Calculated properties

Calculations on Mn5Fe3 [Cmmm] with r²SCAN yield an average atomic basin volume of manganese from Bader analysis of 12.4 Å³ and an average atomic basin volume of iron from Bader analysis of 13.1 Å³.

With r2SCAN+rVV10, we obtain for Ta4S9Cl8 [#107] an average atomic basin volume of tantalum from Bader analysis of 11.5 Å³, an average atomic basin volume of sulfur from Bader analysis of 24.3 Å³ and an average atomic basin volume of chlorine from Bader analysis of 32.1 Å³.

With r²SCAN, we obtain for Zr4C3N [Pm-3m] an average atomic basin volume of zirconium from Bader analysis of 11.4 Å³, an average atomic basin volume of carbon from Bader analysis of 14.5 Å³ and an average atomic basin volume of nitrogen from Bader analysis of 13.2 Å³.

With r²SCAN, we obtain for Ta10Nb [#12] an average atomic basin volume of tantalum from Bader analysis of 18.2 Å³ and an average atomic basin volume of niobium from Bader analysis of 17.0 Å³.